crystal & symmetry & functional & result \\
\hline
alpha-WO$_{3}$ & P4/ncc & DFT (r2SCAN) & unit cell volume 216.6 Å³; number of atoms in the cell 16; volume per atom 13.54 Å³ \\
Mg$_{2}$Pt$_{5}$Cu & I4/mmm & DFT (r2SCAN) & unit cell volume (Z = 2) 237.1 Å³; volume per atom 14.82 Å³ \\
In$_{8}$P$_{6}$AsSb & Cm & AM05 & conventional cell volume 877.2 Å³; number of formula units Z 2 \\
Ga$_{4}$P$_{3}$As & P-43m & DFT (PBEsol) & conventional cell volume (8 atoms) 165.5 Å³; volume per atom 20.69 Å³ \\
AlOCl & Pmmn & PBE+D3 & unit cell volume 90.00 Å³; number of atoms in the cell 6; volume per atom 15.00 Å³ \\
Mg$_{2}$CdBN$_{3}$ & P6$_{3}$/mmc & B1WC & unit-cell volume (Z = 2) 189.3 Å³ \\
Zn4Te2SeS & P-42m & SCAN & unit cell volume (8 atoms) 194.4 Å³; volume per atom 24.30 Å³ \\
Pb$_{4}$Hf$_{2}$TiSnO$_{12}$ & I4mm & DFT (r2SCAN) & volume of the conventional unit cell (Z = 2) 547.5 Å³ \\